Compound; Symmetry; Method; Remark; Result; experimental value
UFeH₆ (uranium iron hydride); C2/m; r²SCAN; -; "energy above hull 0.0 meV/atom; cohesive energy 3.26 eV/atom; density 8.55 g/cm³; formation energy with spin-orbit coupling -0.243 eV/atom"; -
Ba₂Sr₂Bi₂S (barium strontium bismuth sulfide); I4/mmm; r²SCAN+rVV10; -; "energy above hull 17 meV/atom; cohesive energy 3.88 eV/atom; density 5.37 g/cm³; formation energy with spin-orbit coupling -1.504 eV/atom"; -
CsBaB₃O₆; P321; r²SCAN; -; "energy above hull 3 meV/atom; cohesive energy 6.21 eV/atom; density 3.88 g/cm³"; -
TiBrCl₂; Amm2; r²SCAN+U+rVV10; -; "energy above hull 31 meV/atom; density 3.14 g/cm³"; -
RbNpTaO₆ (rubidium neptunium tantalum oxide); Imma; r²SCAN+U; -; "energy above hull 30 meV/atom; density 6.48 g/cm³"; -
RbNaCu₂F₆ (rubidium sodium copper fluoride); Pmmm; r²SCAN+U; -; "energy above hull 67 meV/atom; density 4.45 g/cm³"; -
CuNi₂Mn₃(PO₄)₆; P1; r²SCAN+U; -; "energy above hull 57 meV/atom; density 3.71 g/cm³"; -
AgCuHgSiS₄; I4̄; r²SCAN; -; "energy above hull 7 meV/atom; cohesive energy 3.42 eV/atom; density 5.30 g/cm³; formation energy with spin-orbit coupling -0.454 eV/atom"; -
TlTbIn2Cl6; R3; r²SCAN+rVV10; 4f levels left out; "energy above hull 61 meV/atom; density 4.42 g/cm³; formation energy with spin-orbit coupling -1.683 eV/atom"; -
V₃O₆(AsO₄); P4̄m2; r²SCAN+rVV10; -; "energy above hull 22 meV/atom; cohesive energy 5.50 eV/atom; density 3.73 g/cm³"; -
ScZrMoO6; P42nm; r²SCAN+U; -; "energy above hull 57 meV/atom; density 5.03 g/cm³"; -
Pb₂FePuO₈ (lead iron plutonium oxide); Cmmm; r²SCAN; -; "energy above hull 101 meV/atom; cohesive energy 4.66 eV/atom; density 8.73 g/cm³; formation energy with spin-orbit coupling -1.640 eV/atom"; -
Sr₃Ca₂Bi₄ intermetallic; P2₁/c; r²SCAN+rVV10; -; "energy above hull 5 meV/atom; cohesive energy 3.35 eV/atom; density 6.25 g/cm³; formation energy with spin-orbit coupling -1.060 eV/atom"; -
Li₃BrCl₂; Fdd2; r²SCAN; -; "energy above hull 8 meV/atom; cohesive energy 3.40 eV/atom; density 2.17 g/cm³"; -
C14H8BrFe2NO6S2; P-1; r²SCAN+rVV10; -; "energy above hull 312 meV/atom; cohesive energy 5.19 eV/atom; density 2.11 g/cm³"; -
CuMg2WO6; P21/c; r²SCAN+U; -; "energy above hull 85 meV/atom; density 6.16 g/cm³"; -
SrZnTeO₅; C2/c; r²SCAN; -; "energy above hull 5 meV/atom; cohesive energy 4.37 eV/atom; density 5.52 g/cm³; formation energy with spin-orbit coupling -1.893 eV/atom"; -
Ga₂GeO₅; Pnnm; r²SCAN; -; "energy above hull 14 meV/atom; cohesive energy 4.94 eV/atom; density 4.94 g/cm³"; density 4.98 g/cm³
Fe6OF11; Cm; r²SCAN+U; -; "energy above hull 24 meV/atom; density 4.30 g/cm³"; -
KHgRhCl₆ (potassium mercury rhodium chloride); P3̄1c; r²SCAN+rVV10; -; "energy above hull 32 meV/atom; cohesive energy 2.90 eV/atom; density 3.78 g/cm³; formation energy with spin-orbit coupling -1.191 eV/atom"; -
Ag₂NiMn₂S₆ (silver nickel manganese sulfide); C2/m; r²SCAN; -; "energy above hull 39 meV/atom; cohesive energy 3.68 eV/atom; density 4.39 g/cm³"; -
Sr6As2PCl3; C2/m; r²SCAN+rVV10; -; "energy above hull 20 meV/atom; cohesive energy 4.09 eV/atom; density 3.72 g/cm³"; -
RbGeIO₆; P312; r²SCAN; -; "energy above hull 19 meV/atom; cohesive energy 3.70 eV/atom; density 4.48 g/cm³; formation energy with spin-orbit coupling -1.139 eV/atom"; -
LiScGe₂O₆; P2₁/c; r²SCAN; -; "energy above hull 1 meV/atom; cohesive energy 5.48 eV/atom; density 4.14 g/cm³"; -